First-principles data

Formula  Space group  Method  Formation energy [eV/atom]
Co(NH3)6(SeCN)Cl2  #12  r2SCAN+rVV10  -0.47
MnTi2O5  #63  r2SCAN+U  -3.00